Simulation summary

Formula  Symmetry  Functional  Remark  Result
a-Ga0.29Ge0.38Se0.33  -  r2SCAN+rVV10  a learned potential made the glass  phonon entropy at 300 K 4.39 k_B per atom; ZPE 29.5 meV per atom
Sr3PdGa2  Pnma  r2SCAN meta-GGA  -  energy above the ground-state hull 56 meV per atom; cohesive energy (E_coh) 3.03 eV/atom; electronic density of states at the Fermi level N(E_F) 0.79 per eV per atom; γ_bare 11.10 mJ/(mol K²); D_calc 4.56 g/cm3
Sr3CrN3  P63/m  r2SCAN meta-GGA  -  vibrational entropy at 50 K 17.5 J/(mol K); vibrational entropy at 100 K 58.8 J/(mol K); vibrational entropy at 200 K 133.0 J/(mol K); vibrational entropy at 298 K 186.9 J/(mol K); vibrational entropy at 600 K 296.1 J/(mol K); vibrational entropy at 1000 K 381.5 J/(mol K)
HfPt7  I4/mmm  r2SCAN meta-GGA  -  energy above the ground-state hull 27 meV per atom; cohesive energy (E_coh) 6.36 eV/atom; electronic density of states at the Fermi level N(E_F) 0.91 per eV per atom; γ_bare 17.12 mJ/(mol K²); D_calc 20.37 g/cm3; energy of formation including the spin-orbit interaction -0.573 eV/atom